compound	symmetry	method	remark	energy of mixing from W2B3 and W2C3 in the Imm2 structure [meV/atom]
BC2W2	Imm2	N12	doubtful: the cell and its end members may not have kept one structure	4.721